the Li-Cu compound Li7Cu (Fmmm, orthorhombic) (cell parameters taken from Au7Cu) was studied in vdW-DF2, where its calculated band gap equals 0.00 eV.
the Hf-Au-Al compound HfAuAl (F-43m, cubic) was studied in r2SCAN, where its highest polar longitudinal frequency equals 262 cm-1.
Within r2SCAN, μ-phase Fe6Ta7(01-12) surface (a half-occupied layer of Ta termination above Ta and Fe) is found to have a surface energy of 3.04 J/m2.
Within r2SCAN, the Ca-Y-In compound CaYIn (P6_3/mmc, hexagonal) (remark: metallic, and in good metals electrons carry most of the heat) is found to have a bulk over shear modulus of 1.40, a longitudinal sound speed of 4.37 km/s, a transverse sound speed of 2.65 km/s, a mean sound speed of 2.93 km/s, a Debye temperature of 283 K and a minimum lattice thermal conductivity of 0.57 W/(m K).